{"compound": "rhombohedral AlPt₄Mg₂Y", "space_group": "R3̄m, rhombohedral", "method": "r2SCAN meta-GGA", "avg. Bader vol. (Y) [Å3]": 14.1, "avg. Bader vol. (Mg) [Å3]": 5.3, "avg. Bader vol. (Pt) [Å3]": 26.5, "avg. Bader vol. (Al) [Å3]": 5.3}